First-principles data

Crystal  Symmetry  Case  Method  Remark  Result
SnGeSi4C4  Cm, monoclinic  -  r2SCAN  -  DOS within ~0.2 eV of E_F 0.079 states/eV per atom
Mg5PdAl  P4/mmm, tetragonal  -  r2SCAN  -  mass per unit volume 2.985 g/cm3; average distance from each atom to its closest neighbor 2.789 Å; cell parameter a 4.489 Å; c lattice constant 7.038 Å; average of the 12 shortest interatomic distances from the Al site 3.075 Å
IrCuZn6  Pmm2  -  r2SCAN  -  mean atomic volume 13 Å³ per atom
RbNaAg2Br4  I222  -  r2SCAN+rVV10 shifted to the HSE06 gap  -  calculated offset of the absorption onset above the band gap 1.06 eV; threshold energy for direct absorption of 10 per micrometer 4.33 eV; linear absorption coefficient (direct transitions, 589 nm) 0.00 per μm; ideal solar conversion efficiency of a 0.5 micron thick PV cell without phonon-assisted absorption 0.6 %
BeAl2SiN4  I-42m, tetragonal  -  r2SCAN  -  298 K rms displacement ⟨u_c²⟩^(1/2) of nitrogen atoms 0.056 Å; root-mean-square displacement of nitrogen perpendicular to the c axis at 298 K 0.057 Å
Li2Sr3Nb4O13  I4/mmm  -  r2SCAN  -  spin polarization of the current (negative for minority spin) 0.00 %; minimum plasma frequency over all directions 0.09 eV; largest principal value of the plasma frequency tensor 3.61 eV; resistivity–mean free path product 30.0 10⁻¹⁶ Ω m²; ρλ figure of merit along the optimum axis 20.0 10⁻¹⁶ Ω m²; rms Fermi velocity 5.12 10⁵ m/s
YbMgSn  P-62m  -  HSE06  -  calculated direct gap E_g^dir 0.13 eV; calculated energy gap including spin-orbit interaction 0.00 eV
Y3Co8Zn  R3m  -  r2SCAN+SOC  -  magnetocrystalline anisotropy coefficient 0.78 MJ/m³; magnetic anisotropy energy (MAE) 0.11 meV per magnetic atom; μ₀H_a 2.9 T; hardness parameter κ 1.46; upper limit of the energy product 91 kJ/m³; spin-only saturation magnetization μ₀M_s 0.68 T
CuCrO4  Imma, orthorhombic  -  r2SCAN+rVV10 shifted to the HSE06 gap  -  static index of refraction (electronic only) 2.25; electronic dielectric constant 5.06; n(589 nm) 2.35; optical birefringence (λ → ∞) 0.170; optical anisotropy Δn (589 nm) 0.208; V_d 17
amorphous hafnium oxide covered by crystalline Au3Mo, interfacial oxygen 2 nm⁻²  -  -  r2SCAN  a learned potential made the glass; this method failed its lab check  effective work function 5.278 eV
(NH4)2VOF4·H2O  P2_1/c, monoclinic  -  r2SCAN+U+rVV10  -  V_zz at the V nucleus 4.81 ×10²¹ V/m²; asymmetry parameter η of the V EFG tensor 0.12; abs(C_Q) for V 6.04 MHz; max. NQR freq. (V) 1.29 MHz
osmium diphosphide (001) [Pnnm]/tantalum(V) nitride (001) [Cmcm]  -  -  r2SCAN+rVV10  -  W_sep 2.39 J/m²; closest atomic contact across the interface 1.74 Å; dipole-induced potential shift at the interface 1.72 eV
Nb10Si6C  P-31m  -  r2SCAN  -  avg. on-site spring constant k of Nb 236 N/m; avg. on-site spring constant k of Si 191 N/m; avg. on-site spring constant k of C 215 N/m
TaWV2S8  Pmm2, orthorhombic  +0.8% biaxial strain in the (010) plane  r2SCAN+D3(BJ)  -  cell parameter a 3.241 Å; b lattice parameter 12.11 Å; c lattice constant 5.620 Å; mass per unit volume 5.442 g/cm3; average distance from each atom to its closest neighbor 2.391 Å; smallest first-neighbour distance of vanadium 2.365 Å
cesium fluoride (110) [Fm-3m]/copper indium sulfide (101) [I-42d]  -  -  r2SCAN+rVV10  -  W_sep 0.704 J/m²; closest atomic contact across the interface 2.05 Å; dipole-induced potential shift at the interface -2.25 eV
C12H12NaO12Sm  C222_1, orthorhombic  -  r2SCAN+rVV10 shifted to the HSE06 gap  4f levels left out  threshold energy for direct absorption of 1 per micrometer 4.50 eV; calculated offset of the absorption onset above the band gap 0.72 eV; threshold energy for direct absorption of 10 per micrometer 4.54 eV; linear absorption coefficient (direct transitions, 589 nm) 0.00 per μm; ideal solar conversion efficiency of a 0.5 micron thick PV cell without phonon-assisted absorption 0.0 %